Simulation summary

rhombohedral BaRhPd2Ga4 (R-3m, No. 166) was studied in r2SCAN meta-GGA, where its absolute value of the nuclear quadrupole coupling constant of palladium equals 15.9 MHz and its highest Pd NQR frequency equals 4.78 MHz.

CsTi2(PO3F)2(PO4)F2 (P2/c) was studied in r2SCAN meta-GGA, where its absolute value of the nuclear quadrupole coupling constant of titanium equals 4.48 MHz and its highest Ti NQR frequency equals 0.881 MHz.